Simulation summary

formula & space group & functional & result \\
\hline
tetragonal Rh$_{2}$AgZn$_{3}$ & P4/mmm, No. 123 & SOGGA11 & cell volume (Z = 1) 89.77 Å³ \\
zinc-blende AlP & F-43m & GFN1-xTB (tight binding) & cell volume (8 atoms) 172.0 Å³ \\